amorphous Ni61Au22B17
functional: r2SCAN
remark: a learned potential made the glass; the alloy has partly unmixed
vibrational entropy at room temperature: 3.75 k_B per atom
vibrational zero-point energy: 40.9 meV per atom

amorphous 64.7SiO2-19.8Al2O3-15.6CaO (mol%)
functional: r2SCAN+rVV10
remark: a learned potential made the glass; the cells have voids
vibrational entropy at room temperature: 1.80 k_B per atom
vibrational zero-point energy: 95.8 meV per atom